crystal & method & valence band offset ΔEv (positive if lower in WSe2) [eV] & conduction band offset ΔEc (positive if lower in WSe2) [eV] \\
\hline
orthorhombic LaYO3 (100)/hexagonal WSe2 (0001) heterostructure & r2SCAN+rVV10 with HSE06 band edges & -1.55 & 3.39 \\